Calculated properties

RPBE gives a (100)-oriented tetragonal GaAl2SbAs2 surface (space group I-4m2) (6.3 Å film) (remark: doubtful: it includes the strain energy of another functional's geometry) a surface energy of 0.6 J/m2.

PBEsol predicts that the (11-20) surface of GaAl4As3Sb2 (space group R3m) (4.2 Å film) has a surface energy of 0.5 J/m2.

PBE predicts that the (110) surface of MoNiSi (space group F-43m) (5.9 Å film) has a surface energy of 1.7 J/m2.

PBE predicts that a (11-20)-oriented trigonal SnPb3C2Ge2 surface (space group P3m1) (10.3 Å film) has a surface energy of 0.4 J/m2.

PET-OMat-S (machine-learned potential) gives the (110) surface of MnCo2Ge (space group Fm-3m) (4.0 Å film) a surface energy of 1.9 J/m2.

r²SCAN+rVV10 gives a (001)-oriented tetragonal KIr2B2 surface (space group I4/mmm) a surface energy of 0.6 J/m2.

PET-OMat-S (machine-learned potential) gives a (0001)-oriented hexagonal FeRu3 surface (space group P6_3/mmc) (8.3 Å film) a surface energy of 2.4 J/m2.

PBEsol predicts that a (100)-oriented monoclinic CoNi6 surface (space group C2/m) (5.0 Å film) has a surface energy of 2.6 J/m2.

PET-OMat-S (machine-learned potential) gives the (100) surface of NbReSi4 (space group C2/m) (7.9 Å film) a surface energy of 1.8 J/m2.

PBE gives a (010)-oriented monoclinic IrPd2NiGe2 surface (space group P2_1/m) (3.8 Å film) a surface energy of 1.4 J/m2.

PBE gives the (100) surface of ScAg2Al (space group Fm-3m) a surface energy of 1.3 J/m2.

r²SCAN+rVV10 predicts that the (210) surface of ThNiSn (space group F-43m) (no spin) (remark: may be polar) has a surface energy of 1.7 J/m2.